Simulation summary

triclinic Mo6EuS8 / r2SCAN meta-GGA / magnetic moment at the Eu site 6.64 Bohr magnetons
MnCu2PbCl8 (P-1) / r²SCAN+U+rVV10 / magnetic moment at the Cu site -0.38 Bohr magnetons / magnetic moment at the Mn site 3.91 Bohr magnetons
NpRb2F7 (C2/c) / r2SCAN meta-GGA / magnetic moment at the Np site 1.78 Bohr magnetons
Sn3Pd5Mn (P63/mcm) / r2SCAN meta-GGA / magnetic moment at the Mn site 4.05 Bohr magnetons
Ni15RhAl4 (P4/mmm) / r2SCAN meta-GGA / magnetic moment at the Rh site 0.91 Bohr magnetons
EuSiF6 (R-3m) / r2SCAN meta-GGA / magnetic moment at the Eu site 6.87 Bohr magnetons
PuAcSe2 (R-3m) / r²SCAN+rVV10 / magnetic moment at the Pu site 5.21 Bohr magnetons / magnetic moment at the Se site -0.03 Bohr magnetons
Zn2RbF6 (P-31m) / r2SCAN meta-GGA / magnetic moment at the Zn site 0.17 Bohr magnetons / magnetic moment at the F site 0.12 Bohr magnetons
Pd2MnTe6 (C2/m) / r²SCAN+rVV10 / magnetic moment at the Mn site 3.66 Bohr magnetons / magnetic moment at the Pd site 0.03 Bohr magnetons
Fe7MnCa2Sr6O24 (Cmm2) / r²SCAN+U / magnetic moment at the Mn site 2.83 Bohr magnetons
Fe4NiGe2 (R-3m) / r2SCAN meta-GGA / magnetic moment at the Ni site 0.27 Bohr magnetons / magnetic moment at the Ge site -0.05 Bohr magnetons
NpSrLi2F8 (C2) / r2SCAN meta-GGA / magnetic moment at the Np site 2.62 Bohr magnetons
FePd8Pt2 (C2/m) / r2SCAN meta-GGA / magnetic moment at the Fe site 3.61 Bohr magnetons / magnetic moment at the Pt site 0.31 Bohr magnetons
C26H24Br2CuN4O8 (P-1) / r²SCAN+rVV10 / magnetic moment at the Cu site 0.67 Bohr magnetons
Rb2CuV2O12P2 (P21/c) / r²SCAN+U / magnetic moment at the Cu site 0.73 Bohr magnetons
RuPdSrO6 (P312) / r2SCAN meta-GGA / magnetic moment at the Ru site 1.04 Bohr magnetons
PuSc3Y2S6 (C2/m) / r2SCAN meta-GGA / magnetic moment at the Pu site 4.96 Bohr magnetons
CoW3(PO4)6 (R3) / r²SCAN+U / magnetic moment at the Co site 2.65 Bohr magnetons
TcTl2OF5 (Fmm2) / r²SCAN+rVV10 / magnetic moment at the Tc site 0.93 Bohr magnetons / magnetic moment at the O site 0.07 Bohr magnetons
Ag7BaF12 (Im-3) / r2SCAN meta-GGA / magnetic moment at the F site 0.10 Bohr magnetons
PuLi8O6 (R-3) / r2SCAN meta-GGA / magnetic moment at the Pu site 3.57 Bohr magnetons
TiAmSi3O9 (P-6c2) / r²SCAN+U / magnetic moment at the Am site 6.26 Bohr magnetons / magnetic moment at the Ti site 0.20 Bohr magnetons
anti-Th3P4-type Y4Sb3 / r²SCAN+rVV10 / magnetic moment at the Y site 0.30 Bohr magnetons / magnetic moment at the Sb site -0.03 Bohr magnetons
SnTaSc (P4/nmm) / r2SCAN meta-GGA / magnetic moment at the Sc site 0.19 Bohr magnetons / magnetic moment at the Ta site 0.06 Bohr magnetons
Ir2Ni8Ge (C2/m) / r2SCAN meta-GGA / magnetic moment at the Ir site 0.43 Bohr magnetons
TaMgEu2O6 (P21/c) / r2SCAN meta-GGA / magnetic moment at the Eu site 6.34 Bohr magnetons
EuRuCdH6 (F-43m) / r2SCAN meta-GGA / magnetic moment at the Eu site 6.64 Bohr magnetons
ScCmGe2O7 (C2) / r2SCAN meta-GGA / Cm magnetic moment 6.37 Bohr magnetons
Mn8NbZr3 (Cm) / r2SCAN meta-GGA / magnetic moment at the Nb site -0.72 Bohr magnetons
CuBa2Br6 (P21/c) / r²SCAN+rVV10 / magnetic moment at the Cu site 0.50 Bohr magnetons
AlIrCoTa (F-43m) / r2SCAN meta-GGA / magnetic moment at the Ta site 0.09 Bohr magnetons / magnetic moment at the Co site 1.71 Bohr magnetons / magnetic moment at the Ir site 0.23 Bohr magnetons
NbNiSr2O6 (I4/m) / r²SCAN+U / magnetic moment at the Ni site 1.11 Bohr magnetons